compound & symmetry & functional & result \\
\hline
Ba4GaScSe10Y2 & Cm, No. 8 & DFT (r2SCAN) & conventional cell volume (36 atoms) 1067 Å³ \\
Nb$_2$Cr$_3$Mo$_4$ & P$\bar{3}$m1 & HISS & conventional cell volume 130.3 Å³; number of atoms in the cell 9 \\
LaAuSi & Pmmm & DFT (r2SCAN) & conventional cell volume 139.9 Å³; number of atoms in the cell 6; volume per atom 23.32 Å³ \\
TlCu3S2 & C2/m & r2SCAN+rVV10 & conventional cell volume 420.7 Å³; number of atoms in the cell 24 \\
ScPtCuZn & F$\bar{4}$3m & PET-OMat-S (machine-learned potential) & conventional cell volume (Z = 4) 251.1 Å³ \\
CaPt17S36 & P2/m & HSE06+D3 & conventional cell volume 993.1 Å³; number of formula units Z 1 \\
Li$_2$BaTiSe$_4$ & I$\bar{4}$2m & DFT (r2SCAN) & conventional cell volume 421.3 Å³; number of atoms in the cell 16 \\
CuPt$_2$S$_4$ & P2/m & r2SCANh & conventional cell volume (14 atoms) 249.9 Å³ \\